Ru5Sc2Si3 (space group Cmc21) by r2SCAN meta-GGA -> cell volume (40 atoms) 584.4 Å³, volume per atom 14.61 Å³
NbTi5C4 (space group C2/m) by r2SCAN meta-GGA -> cell volume 246.2 Å³, number of formula units Z 2
SnZrSe2Te2 (space group P2/m) by rVV10 -> cell volume (6 atoms) 181.3 Å³
Na2SeO (space group P-6m2) by DFT (PBE) -> cell volume 158.3 Å³, number of formula units Z 2, volume per atom 19.78 Å³
Hf2Zr4TiVN4 (space group Imm2) by MACE-MPA-0 (machine-learned potential) -> cell volume (24 atoms) 356.7 Å³, volume per atom 14.86 Å³
Co4Ni3Cu (space group Pmmm) by PET-OMat-S (machine-learned potential) -> cell volume 87.68 Å³, number of formula units Z 1
MoSbOF9 (space group P21/c) by r2SCAN+rVV10 -> cell volume (Z = 4) 678.2 Å³
half-Heusler ZnLiP by vdW-DF3-opt2 -> cell volume (12 atoms) 186.1 Å³, volume per atom 15.51 Å³
MgFe2MnN (space group P4/mmm) by DFT (PBEsol) -> cell volume (Z = 1) 53.19 Å³
TiSnMg2O6 (space group Pmm2) by LAK -> cell volume (10 atoms) 134.3 Å³
WTa3S8 (space group Cmmm) by r2SCAN meta-GGA -> cell volume (24 atoms) 475.2 Å³
CdMgRbCsP2 (space group Pmm2) by r2SCAN+D4+SOC -> cell volume 168.4 Å³, number of formula units Z 1, volume per atom 28.07 Å³